Ga2ZnRh6Hf3 in Immm by PET-MAD-S 1.6 (machine-learned potential) → unit cell volume 366.5 Å³, number of atoms in the cell 24, volume per atom 15.27 Å³
Bi2Mg4Se in P4/mmm by DFT-LDA → conventional cell volume 188.9 Å³, number of atoms in the cell 7
CrZrN2 in P-6 by rev-vdW-DF2 → cell volume 129.5 Å³, number of atoms in the cell 12
ordered Cs0.5Na0.5GeBr3 in Pm by PET-OMAD-S (machine-learned potential) → cell volume (10 atoms) 329.2 Å³, volume per atom 32.92 Å³
Sr11EuBi12Cu12S36 in Pm by DFT (r2SCAN) → cell volume V (Z = 1) 1637 Å³
GaInPt4Hf4Sb2 in I-4 by DFT (r2SCAN) → cell volume V 498.9 Å³, number of formula units Z 2
TiMoCN in R-3m by DFT (PBEsol) → cell volume V (hexagonal axes, Z = 6) 234.7 Å³
ZnHgBeTe3 in Cm by DFT (r2SCAN) → unit-cell volume 341.1 Å³, number of formula units Z 2, volume per atom 28.42 Å³
Ti2Zr in P6/mmm by DFT (PBEsol) → unit cell volume 55.77 Å³, number of atoms in the cell 3
NiCo2Fe9Mn3 in Cm by MACE-MPA-0 (machine-learned potential) → unit cell volume 330.8 Å³, number of formula units Z 2
Ti2ZrSe6 in R-3 by rVV10 → unit cell volume (hexagonal axes) 639.2 Å³, number of formula units Z 3
FeCu7 in Fm-3m by MACE-MPA-0 (machine-learned potential) (remark: not the ground state) → conventional cell volume 387.9 Å³, number of formula units Z 4